Simulation summary

We ran DFT-r2SCAN on Y6AmO12 (R-3) and found that its nearest-neighbour bond length d(Am–O) is 2.07 Å and its nearest-neighbour bond length d(Y–O) is 2.21 Å.

We ran DFT-r2SCAN on ScRu2Si2 (I4/mmm) and found that its nearest-neighbour bond length d(Ru–Si) is 2.34 Å and its nearest-neighbour bond length d(Sc–Ru) is 3.10 Å.

We ran r2SCAN+rVV10 on Y6AuBi2 (P-62m) and found that its nearest-neighbour bond length d(Y–Au) is 2.94 Å and its nearest-neighbour bond length d(Y–Bi) is 3.24 Å.

When Sr2MgAg3 (Cm) is calculated with DFT-r2SCAN, the nearest-neighbour bond length d(Mg–Ag) is 2.81 Å, the closest Ag–Ag contact distance is 2.85 Å and the nearest-neighbour bond length d(Sr–Ag) is 3.33 Å.

When C16H16CoN2O4 (P-1) is calculated with r2SCAN+rVV10, the nearest-neighbour bond length d(H–C) is 1.08 Å, the nearest-neighbour bond length d(C–O) is 1.26 Å, the nearest-neighbour bond length d(N–C) is 1.34 Å, the closest C–C contact distance is 1.38 Å and the nearest-neighbour bond length d(Co–O) is 2.02 Å.

We ran r2SCAN+rVV10 on FrRbAg2Po2 (P-3m1) and found that its nearest-neighbour bond length d(Ag–Po) is 2.86 Å, its nearest-neighbour bond length d(Rb–Ag) is 3.80 Å and its nearest-neighbour bond length d(Fr–Po) is 4.04 Å.

We ran DFT-r2SCAN on CaAuZn2Ge (I4mm) and found that its nearest-neighbour bond length d(Au–Ge) is 2.53 Å, its nearest-neighbour bond length d(Zn–Ge) is 2.53 Å and its nearest-neighbour bond length d(Ca–Ge) is 3.19 Å.

When GaHfSbO6 (P4_2nm) is calculated with DFT-r2SCAN, the nearest-neighbour bond length d(Sb–O) is 1.98 Å, the nearest-neighbour bond length d(Ga–O) is 1.99 Å and the nearest-neighbour bond length d(Hf–O) is 2.06 Å.